Task: estimate the DFT (PBEsol) result for TiMo3Si2C6 in P3m1.
Answer: cell volume V (Z = 1) 141.8 Å³ and volume per atom 11.82 Å³

Q: What does DFT (r2SCAN) give for CsHS in P21/m?
A: The cell volume V (6 atoms) is 186.8 Å³.

Q: What does DFT (PBEsol) give for Ta2MoCN2 in Ama2?
A: The cell volume V (Z = 4) is 267.3 Å³.

Task: estimate the MACE-MPA-0 (machine-learned potential) result for Ru3RhAl4 in P4/mmm.
Answer: cell volume V (8 atoms) 108.7 Å³

Task: estimate the DFT (PBEsol) result for ordered La3Tl2Al0.5Ga0.5 in C2/m (remark: doubtful: it relaxed to a cell whose proportions differ from the given one's by over 8%).
Answer: cell volume V 692.3 Å³ and number of atoms in the cell 24

Task: estimate the r2SCAN+rVV10 result for Pb3SrTa2O9 in P63/m.
Answer: cell volume V 472.7 Å³, number of formula units Z 2 and volume per atom 15.76 Å³

Task: estimate the r2SCANh result for Cu2HgSiSeS3 in Cm.
Answer: cell volume V (16 atoms) 319.5 Å³ and volume per atom 19.97 Å³

Task: estimate the DFT (PBEsol) result for ScZrSi4 in F-43m.
Answer: cell volume V 362.6 Å³ and number of atoms in the cell 24

Task: estimate the DFT (r2SCAN) result for Th3P4-type Nd3Te4.
Answer: cell volume V (Z = 4) 875.0 Å³

Task: estimate the GFN1-xTB (tight binding) result for ordered Al0.25Ga0.75N in Cm.
Answer: cell volume V (32 atoms) 410.1 Å³

Task: estimate the DFT (PBEsol) result for Al2TeS in P4/mmm.
Answer: cell volume V 84.03 Å³ and number of formula units Z 1

Q: What does SevenNet-l3i5 (machine-learned potential) give for ZrTi3O8 in Cm?
A: The cell volume V is 301.3 Å³, the number of formula units Z is 2 and the volume per atom is 12.55 Å³.

Q: What does DFT (PBEsol) give for HfTiC2 in P4/mmm?
A: The cell volume V is 44.63 Å³, the number of formula units Z is 1 and the volume per atom is 11.16 Å³.

Q: What does HISS give for MgY2Zn in Fm-3m?
A: The cell volume V is 404.3 Å³, the number of formula units Z is 4 and the volume per atom is 25.27 Å³.

Task: estimate the SevenNet-0 (machine-learned potential) result for Fe5Co3 in Cmmm (remark: doubtful: it relaxed to a cell whose proportions differ from the given one's by over 8%).
Answer: cell volume V (16 atoms) 180.1 Å³

Task: estimate the rev-vdW-DF2 result for PtSnBr4Cl2 in P1.
Answer: cell volume V 234.7 Å³ and number of atoms in the cell 8

Task: estimate the DFT (r2SCAN) result for Li2YPt3 in P6/mmm.
Answer: cell volume V 96.48 Å³ and number of formula units Z 1

Task: estimate the SevenNet-0 (machine-learned potential) result for PtNiCuAl2 in P3m1.
Answer: cell volume V 74.15 Å³, number of atoms in the cell 5 and volume per atom 14.83 Å³

Q: What does r2SCAN+rVV10 give for TiCCl5F3 in P-1?
A: The cell volume V (20 atoms) is 425.2 Å³.

Q: What does DFT (r2SCAN) give for K2Li2TiTe4 in C222?
A: The cell volume V (Z = 2) is 601.6 Å³.

Q: What does DFT (r2SCAN) give for CeFe4B4 in P42/n?
A: The cell volume V (Z = 2) is 190.3 Å³.

Task: estimate the r2SCAN0 result for Zr2Te3SeCl4 in Cm.
Answer: cell volume V 602.5 Å³ and number of atoms in the cell 20

Q: What does MACE-MPA-0 (machine-learned potential) give for ZrMoN2 in P-6m2 (remark: doubtful: it relaxed to a cell whose proportions differ from the given one's by over 8%)?
A: The cell volume V is 44.69 Å³, the number of atoms in the cell is 4 and the volume per atom is 11.17 Å³.

Task: estimate the DFT (LDA) result for InSnSb in P63mc.
Answer: cell volume V 168.7 Å³ and number of atoms in the cell 6

Task: estimate the DFT (PBEsol) result for CoNiCu in P3m1.
Answer: cell volume V (3 atoms) 32.04 Å³

Q: What does DFT (r2SCAN) give for YNi4As2 in P42/mnm?
A: The cell volume V (14 atoms) is 194.3 Å³.

Task: estimate the DFT (PBEsol) result for TaW2N3 in P-6m2.
Answer: cell volume V 61.52 Å³, number of atoms in the cell 6 and volume per atom 10.25 Å³

Task: estimate the r2SCAN+rVV10 result for CuSe in P4/nmm.
Answer: cell volume V 75.45 Å³ and number of formula units Z 2

Task: estimate the r2SCAN+U result for CsTlCu2O2 in Imm2.
Answer: cell volume V (Z = 4) 528.2 Å³

Q: What does PET-MAD-S 1.6 (machine-learned potential) give for t-ZrO2?
A: The cell volume V is 67.85 Å³ and the number of atoms in the cell is 6.

Task: estimate the DFT (r2SCAN) result for BaPd4P2 in P42/mnm.
Answer: cell volume V (14 atoms) 248.4 Å³

Q: What does DFT (PBEsol) give for AgNb6S8 in P-6?
A: The cell volume V is 258.4 Å³ and the number of atoms in the cell is 15.